First-principles data

## monoclinic PuTl5Te4 in C2/m, no. 12
r²SCAN+rVV10 results
mean electron effective mass: 0.38 electron masses

## tetragonal HgCaC4N4S4 in I-4, no. 82
OFR2 results
mean electron effective mass: 1.76 electron masses

## monoclinic Al2Sr2BaAs4 in C2/m, no. 12
r²SCAN+rVV10 results
mean electron effective mass: 0.34 electron masses

## orthorhombic SnTi2Zn2O7 in Cmcm, no. 63
DFT (r2SCAN) results
mean electron effective mass: 2.10 electron masses

## monoclinic PrLaCs2S4 in P2/m, no. 10
r²SCAN+rVV10 results
mean electron effective mass: 0.58 electron masses

## monoclinic C22F14 in P2_1/c, no. 14, -3% equibiaxial strain in (010), other strain components zero
r²SCAN+D3(BJ) results
mean electron effective mass: 1.65 electron masses

## 15R-SiC in R3m, +1.6% uniaxial strain along [1-100], other dimensions held
mBJ results
mean electron effective mass: 0.38 electron masses
lab value: unstrained SiC (15R, R3m): electron mass 1 m_e

## monoclinic ordered Mg0.5Hg0.5Cl2 in C2/m, no. 12
r²SCAN+rVV10 results
mean electron effective mass: 0.48 electron masses